hexagonal Sr-Pd-In compound SrPd2In in P6_3/mmc by r2SCAN meta-GGA -> cell volume V 189.8 Å³, number of atoms in the cell 8
rhombohedral Cu-Ag-Al compound Cu2AgAl2 in R-3m by GGA-PBEsol -> volume of the conventional unit cell (hexagonal axes, 15 atoms) 211.2 Å³
hexagonal Ti-Mg compound TiMg in P-6m2 by GGA-PBEsol -> volume of the unit cell 37.09 Å³, number of formula units Z 1
Zr2Rh5AlB2 in P4/mbm by r2SCAN meta-GGA -> unit-cell volume (Z = 2) 268.6 Å³, volume per atom 13.43 Å³
BaRh3PbBi2 in R-3m by r2SCAN meta-GGA -> unit cell volume (hexagonal axes, Z = 3) 521.4 Å³, volume per atom 24.83 Å³
tetragonal La-In compound La9In4 in I4/m by r2SCAN meta-GGA -> unit cell volume 887.6 Å³, number of formula units Z 2
ScCuSe2 in R-3m by GGA-PBEsol -> unit cell volume (hexagonal axes) 292.0 Å³, number of formula units Z 3
Th3CN2 in P-3m1 by GGA-PBE -> volume of the unit cell 108.2 Å³, number of atoms in the cell 6, volume per atom 18.04 Å³
rhombohedral SbSiSe3 in R-3 by r2SCAN+rVV10 -> unit cell volume (hexagonal axes, Z = 6) 792.3 Å³
rhombohedral yttrium scandium indium nitride (Y2ScInN4) in R3m by GGA-PBEsol -> cell volume (hexagonal axes) 313.7 Å³, number of formula units Z 3
tetragonal manganese phosphide (Mn2P) in I4/mcm by HSE06 hybrid DFT -> cell volume 124.4 Å³, number of formula units Z 4
monoclinic Cs2SiB4S9 in C2 by r2SCAN+rVV10 -> volume of the unit cell 782.7 Å³, number of formula units Z 2
MoSTe in R3m by DFT-LDA -> cell volume V (hexagonal axes) 180.0 Å³, number of formula units Z 3
tetragonal Rh-Al compound Rh8Al in I4/mmm by r2SCAN meta-GGA -> unit cell volume (18 atoms) 247.2 Å³
orthorhombic La-Ru-Pt-Al compound La2RuPtAl2 in Pmc2_1 by r2SCAN meta-GGA -> unit-cell volume 255.5 Å³, number of atoms in the cell 12
tetragonal Cs-Rb-Mg-Bi compound CsRbMg2Bi2 in P4mm by MACE-MPA-0 (machine-learned potential) -> unit cell volume 230.6 Å³, number of atoms in the cell 6